Computed values

C12H16N2O4 [P21/c]
functional: r²SCAN+rVV10
average Bader volume of C: 8.9 Å^3
average Bader volume of H: 5.1 Å^3
average Bader volume of O: 15.9 Å^3
average Bader volume of N: 13.6 Å^3

BaSrPd2P2 [P-3m1]
functional: r2SCAN
average Bader volume of Ba: 25.9 Å^3
average Bader volume of Sr: 18.6 Å^3
average Bader volume of Pd: 22.9 Å^3
average Bader volume of P: 24.5 Å^3